r2SCAN meta-GGA run on ScRhBi2 (space group P4/nmm) finished: Sc 3d orbital occupancy per atom = 1.8, Sc 3d-band center vs. EF (occupied states) = -2.18 eV, Rh 4d orbital occupancy per atom = 8.5, Rh 4d-band center vs. EF (occupied states) = -2.67 eV, Bi 6s orbital occupancy per atom = 1.8, Bi 6s-band center vs. EF (occupied states) = -11.29 eV